At the DFT (PBEsol) level, BrCl₃PdRb₂ in Amm2, No. 38 shows a unit cell volume of 458.4 Å³ and a number of formula units Z of 2.

At the TM level, As₂Ba₃H₃Mg₃Sb in R3, No. 146 shows a unit-cell volume (hexagonal axes) of 815.7 Å³ and a number of formula units Z of 3.

At the PET-OMat-S (machine-learned potential) level, AgCuZn₄ in C2/m, No. 12 shows a cell volume (12 atoms) of 175.7 Å³.

According to PET-OMAD-S (machine-learned potential), MoRuW₂ in Fm-3m, No. 225 has a volume of the conventional unit cell of 241.2 Å³, a number of formula units Z of 4 and a volume per atom of 15.08 Å³.

At the r2SCAN meta-GGA level, Ni2ZrAl in P63/mmc shows a cell volume of 115.8 Å³ and a number of atoms in the cell of 8.

At the r2SCAN meta-GGA level, AgAlBaF₆ in P312, No. 149 shows a unit cell volume (9 atoms) of 145.5 Å³.

According to r2SCAN meta-GGA, NiSc24Se24S23 in P1 has a volume of the conventional unit cell of 1548 Å³ and a number of atoms in the cell of 72.

At the revPBE level, InGa in Pm-3m shows a unit cell volume of 48.12 Å³ and a number of atoms in the cell of 2.

At the LAK level, O₆RaSb₂ in P-31m, No. 162 shows a unit cell volume (9 atoms) of 149.4 Å³ and a volume per atom of 16.60 Å³.

At the DFT (PBE) level, CsGaS2 in I-42d shows a cell volume (Z = 4) of 473.8 Å³ and a volume per atom of 29.61 Å³.

According to HSE06 hybrid DFT, Zn3TeS2 in I212121 has a cell volume V of 491.3 Å³ and a number of formula units Z of 4.

According to r2SCAN meta-GGA, rock salt ClLi in Fm-3m, No. 225 has a cell volume of 133.6 Å³ and a number of formula units Z of 4.

At the r²SCAN+U level, AlCa₈O₁₆V₃ in P-1, No. 2 shows a volume of the conventional unit cell of 328.7 Å³ and a number of formula units Z of 1.

At the PET-OMat-S (machine-learned potential) level, AuCaCuLa in P3m1, No. 156 shows a unit cell volume (4 atoms) of 108.1 Å³.

At the DFT (PBEsol) level, HfNbO₆Sc in P-31c, No. 163 shows a unit-cell volume of 214.8 Å³ and a number of atoms in the cell of 18.

At the r2SCAN meta-GGA level, ordered Hf₀.₅Zr₀.₅O₂ in P2₁, No. 4 shows a volume of the unit cell (12 atoms) of 135.1 Å³.